Calculated properties

Calculations on Y₃LiSiSe₆S (space group P6₃) with r2SCAN meta-GGA yield a volume of the conventional unit cell (24 atoms) of 540.5 Å³.